Calculations on Y2MnFeO6 [No. 157] with r2SCAN+U yield a formation energy of -2.95 eV per atom. Calculations on LaLuNi4B4 [No. 5] with PBE yield a formation energy of -0.49 eV per atom. Calculations on Ba4Bi4I3 [No. 139] with optB86b-vdW yield a magnetic moment per atom of 0.00 μB per atom. Calculations on BiSeCl [Pnma] with r2SCAN+rVV10 yield a ρ_calc of 6.63 g/cm3, an energy relative to the most stable decomposition products of 70 meV/atom and a crystal binding energy relative to isolated atoms of 2.94 eV per atom. Calculations on KSrCl3 [No. 62] with r2SCAN+rVV10 yield a ρ_calc of 2.51 g/cm3, an energy relative to the most stable decomposition products of 40 meV/atom and a crystal binding energy relative to isolated atoms of 4.01 eV per atom. Calculations on LaAu5Sb2 [R3] with r2SCAN yield a magnetic moment per atom of 0.00 μB per atom. With MS2, we obtain for Cs2PtC2 [No. 164] a minimum optical phonon frequency ω_min at the Γ point (imaginary modes negative) of 25.51 1/cm. Calculations on NaCdSb [No. 62] with r2SCAN yield a ρ_calc of 5.29 g/cm3 and a crystal binding energy relative to isolated atoms of 2.01 eV per atom. Calculations on SrTl4 [No. 87] with r2SCAN yield a computed energy band gap of 0.00 eV. Calculations on NaFeTi2O6 [No. 38] with r2SCAN yield a magnetic moment per atom of 0.00 μB per atom. Calculations on AuReO4 [No. 88] with r2SCAN yield a formation energy of -1.10 eV per atom. With PET-OMAD-S (machine-learned potential), we obtain for the (11-20) surface plane of TiMoN2 [No. 194] (7.2 Å thick) a surface energy of 2.51 J m⁻². Calculations on chalcopyrite AgAlS2 [No. 122] with PET-OMAD-S (machine-learned potential) yield a K0 of 71 GPa. With PBEsol, we obtain for the (010) surface plane of PtNiSi2 [No. 26] (5.8 Å thick) a mean distance to the closest neighbouring atom of 2.299 Å, an extent of the slab's atomic coordinates along the surface normal of 4.506 Å and a closest atom–atom distance of 2.273 Å. With HSE06, we obtain for MnCN2 [No. 194] an atomic volume of 11.6 A^3/atom. With rSCAN, we obtain for a 2D slab of InGaSSe [No. 160] (3 layers thick) (remark: doubtful) a surface IP of 5.94 eV.